Computed values

At the r2SCAN level, Al2MoO6 in P42/mnm shows a density of 4.73 g/cm3, a formation energy with respect to competing phases of 60 meV per atom and a cohesive energy Ec of 6.03 eV per atom.
At the PET-OMat-S+D3(BJ) (machine-learned potential) level, In2SSeTe in Cm shows a bulk elastic modulus of 25 GPa.